First-principles data

| Formula | Space group | Functional | Result |
|---|---|---|---|
| tetragonal Pt5FeV4 | P4/mmm, No. 123 | r2SCAN meta-GGA | elastic constant C11 537 GPa; elastic constant C12 77.0 GPa; elastic constant C13 157 GPa; elastic constant C33 421 GPa; elastic constant C44 150 GPa; elastic constant C66 72.8 GPa |
| hexagonal Gd3WO9B | P6_3, No. 173 | r2SCAN meta-GGA | square root of the per-axis mean-square displacement (MSD) of Gd at 298 K 0.068 angstrom; square root of the per-axis mean-square displacement (MSD) of W at 298 K 0.058 angstrom; square root of the per-axis mean-square displacement (MSD) of B at 298 K 0.072 angstrom; square root of the per-axis mean-square displacement (MSD) of O at 298 K 0.085 angstrom |